Computed values

We ran DFT-PBEsol on Mg$_{5}$HgCdS$_{7}$ [R3m] and found that its elastic Debye temperature is 267.7 K. We ran DFT-r2SCAN on AgCdIrH6 [F-43m] and found that its volume is 9.3 Å³/atom. When trinickel tellurate [R3] is calculated with r2SCAN+U and HSE06 (remark: signs depend on the cell's orientation), the piezoelectric strain coefficient (d11) is 0.8 pC/N, the piezoelectric strain coefficient (d14) is -1.1 pC/N, the piezoelectric strain coefficient (d15) is 2.9 pC/N, the piezoelectric strain coefficient (d22) is 0.3 pC/N, the piezoelectric strain coefficient (d31) is 0.1 pC/N and the piezoelectric strain coefficient (d33) is 0.8 pC/N. When the cubic CdS (110)/orthorhombic Rh$_{2}$S$_{3}$ (100) heterojunction is calculated with r2SCAN+rVV10 with HSE06 band edges, the valence offset (film less substrate) is -0.804 eV and the conduction offset (film less substrate) is 0.161 eV.